formula	space group	system	functional	defect's classical barrier to capture [eV]	peak energy of the acceptor's emission [eV]
Sr5Ga6O14	P21/c	N on O's site	r2SCAN, against HSE06's band edges	0.48	1.46